Simulation summary

We ran DFT-PBEsol on RbYPt4 (R-3m) and found that its unit cell volume (hexagonal axes) is 694.8 Å³ and its number of formula units Z is 6.